PBEsol gives ZrIrZn (Cmcm) an incompressibility of 178 GPa.